Calculated properties

When SnCuAu2 (space group Fm-3m) is calculated with AM05, the cell volume V (16 atoms) is 279.1 Å³.
We ran DFT-PBE on HfO2 (space group P42/nmc) and found that its unit cell volume (6 atoms) is 68.39 Å³.
We ran rev-vdW-DF2 on LiI (space group P-3m1) and found that its unit cell volume is 130.7 Å³, its number of atoms in the cell is 4 and its volume per atom is 32.69 Å³.
We ran PET-MAD-S 1.6 (machine-learned potential) on In4P3Sb (space group P-43m) and found that its volume of the conventional unit cell is 222.7 Å³ and its number of formula units Z is 1.
When CoGaF6 (space group R-3) is calculated with PET-OMat-S (machine-learned potential), the cell volume (hexagonal axes) is 299.7 Å³ and the number of atoms in the cell is 24.
We ran DFT (r2SCAN) on BaPt2Zn4 (space group I4/mmm) and found that its unit cell volume (Z = 2) is 244.8 Å³.
We ran DFT-PBEsol on Al4GaBAs6 (space group P3m1) and found that its unit cell volume is 256.4 Å³ and its number of atoms in the cell is 12.
When IrNiRu2Sr2As4 (space group C222) is calculated with DFT (r2SCAN), the unit cell volume is 393.9 Å³ and the number of formula units Z is 2.
We ran DFT (r2SCAN) on calcite-type SrCO3 and found that its conventional cell volume (hexagonal axes, Z = 6) is 432.3 Å³.
When Sn6S5Te (space group C2/m) is calculated with DFT (r2SCAN), the cell volume V is 625.6 Å³ and the number of formula units Z is 2.
When Ge2Sb4SeTe7 (space group Cm) is calculated with rev-vdW-DF2, the cell volume V (28 atoms) is 853.5 Å³ and the volume per atom is 30.48 Å³.
We ran RPBE on Al3AsSb2 (space group Imm2) and found that its cell volume V is 344.2 Å³, its number of atoms in the cell is 12 and its volume per atom is 28.68 Å³.
When Ag2ZnMg3 (space group P4/mmm) is calculated with DFT-PBEsol, the unit cell volume is 105.2 Å³ and the number of formula units Z is 1.
We ran MACE-MPA-0 (machine-learned potential) on Zn7Mo (space group Fm-3m) and found that its conventional cell volume is 472.4 Å³, its number of formula units Z is 4 and its volume per atom is 14.76 Å³.
When VSnYS5 (space group P21) is calculated with r²SCAN+rVV10, the unit cell volume (64 atoms) is 1411 Å³.
We ran DFT-PBEsol on Pb2SnSe3 (space group I4/mmm) and found that its unit cell volume is 332.3 Å³, its number of atoms in the cell is 12 and its volume per atom is 27.70 Å³.